According to vdW-DF3-opt1, ZrTiV2Mo4N8 [C2/m] (remark: doubtful: it includes the strain energy of another functional's geometry) has an energy of mixing from ZrVMo2N4 and TiVMo2N4 in the P2/m structure of 6.110 meV/atom.